r2SCAN+rVV10 run on Ba5O4 (I4/m, No. 87) finished: width of hyperbolic range = 0.67 eV, mean interband ε2 from 800 to 2500 nm = 1.2
r2SCAN+rVV10 with HSE06 band edges run on Cmcm CrB(111) on Fddd Sc2Se3(001) (remark: this method failed a lab check: a barrier's change between two metals on one substrate) finished: electron barrier = 0.38 eV, hole barrier = 0.87 eV
r2SCAN run on Cu2Pt2Ni (C2/m, No. 12) finished: states at the Fermi level per eV per atom of its element (Ni 3d) = 0.94, states at the Fermi level per eV per atom of its element (Pt 5d) = 0.62, states at the Fermi level per eV per atom of its element (Cu 3d) = 0.20
r2SCAN run on ZrPt2Ba3O9 (P63/mmc, No. 194) finished: rms displacement along one axis at 298 K (Ba) = 0.092 Å, rms displacement along one axis at 298 K (Pt) = 0.057 Å, rms displacement along one axis at 298 K (Zr) = 0.061 Å, rms displacement along one axis at 298 K (O) = 0.094 Å
r2SCAN+rVV10 run on Immm Nb3B4(001) on Ccce AuSn4(010) finished: work of separation = 2.76 J/m², shortest distance across = 2.73 Å, contact potential = -0.43 eV
r2SCAN+rVV10 run on TaBa2As3 (Cmcm, No. 63), temperature: 600 K (remark: metallic, and in good metals electrons carry most of the heat; the lattice part leaves out scattering by electrons, so may be too high) finished: lattice thermal conductivity = 1.2 W/(m K), isotopically pure lattice thermal conductivity = 1.2 W/(m K), lattice thermal conductivity in 100 nm grains = 1.1 W/(m K), lattice thermal diffusivity = 0.85 mm²/s, isochoric heat capacity = 1.45 MJ/(m³ K), heat capacity weighted anharmonic linewidth percent of frequency = 2.8
HSE06 run on BiNbTi6 (Amm2, No. 38) finished: density of states within about 0.4 eV of the Fermi level = 0.742 states/eV per atom
r2SCAN run on BiGa3Pd4Sr2 (P-4m2, No. 115) finished: nearest neighbours (Pd–Ga) = 2.50 Å, nearest neighbours (Pd–Bi) = 2.74 Å, nearest neighbours (Sr–Pd) = 3.35 Å
r2SCAN+rVV10 run on Pd(111) on top of Y3GaO6(110) (remark: this method failed a lab check: work of separation) finished: work of separation = 1.18 J/m²
r2SCAN run on Na3SbO4 (P2/c) finished: net moment = 0.0 μB/atom
HSE06 run on SbAsSe3 (Pnma) finished: complexity factor of the holes in HSE06 = 3.1, hole mass in HSE06, in the lightest direction = 0.39 mₑ, hole mass in HSE06, in the heaviest direction = 0.57 mₑ, least vertical distance from the holes' band to the next, near its edge, in HSE06 = 0.00 eV, assured complexity factor of the holes in HSE06 = 1.8, assured density-of-states mass of the holes in HSE06 = 0.70 mₑ
HSE06 with spin-orbit coupling where it matters, at 300 K run on ZnGa3ON3 (P1) finished: density-of-states mass of the electrons in HSE06 = 0.21 mₑ
PET-OMAD-S (machine-learned potential) run on InTlK2Cl8 (I-4, No. 82), at 2 gigapascals finished: volume = 27 Å³/atom
r2SCAN+rVV10 and r2SCAN run on ordered InAs0.5P0.5 (P-4m2, No. 115) finished: largest shear thickness coupling k2 = 0.0 %, largest clamped film e31f = 0.03 C/m², largest harvesting figure = 0 GPa
r2SCAN+rVV10 run on PuThCl6 (R-3, No. 148) finished: electron mass (in the ab plane) = 14 m_e, electron mass (along c) = 14 m_e
r2SCAN run on Pt3Ni2 (P4132, No. 213), element: Ni finished: field gradient Vzz at Ni = -1.30 10²¹ V/m², asymmetry η of the gradient at Ni = 0.00, quadrupole coupling of ⁶¹Ni = 5.08 MHz, quadrupole resonance frequency of ⁶¹Ni = 2.54 MHz